Simulation summary

With r2SCAN, we obtain for WZrGe₂Si₂ in C2/m, #12 a volume of the conventional unit cell (12 atoms) of 190.9 Å³.
With r2SCAN, we obtain for WNb₂HfN₄ in P6̄m2, #187 a volume of the conventional unit cell of 85.80 Å³, a number of formula units Z of 1 and a volume per atom of 10.73 Å³.
With r²SCAN+rVV10, we obtain for La3CuCl3 in Pm-3m a volume of the conventional unit cell (Z = 1) of 203.3 Å³.
With r²SCAN+rVV10, we obtain for potassium tetraperoxotantalate in I4̄2m, #121 a volume of the conventional unit cell (Z = 2) of 350.2 Å³.
Calculations on Pb5S4Se in I4/m with PBEsol yield a volume of the conventional unit cell (20 atoms) of 525.1 Å³.
Calculations on B1 barium monoxide with AFQMC yield a volume of the conventional unit cell (Z = 4) of 169.6 Å³ and a volume per atom of 21.20 Å³.
With MACE-MPA-0 (machine-learned potential), we obtain for VNb in Pm3̄m, #221 a volume of the conventional unit cell of 31.44 Å³ and a number of atoms in the cell of 2.
With vdW-DF3-opt1, we obtain for Pt₃HfS₃Se₅ in Pm, #6 a volume of the conventional unit cell of 252.6 Å³, a number of formula units Z of 1 and a volume per atom of 21.05 Å³.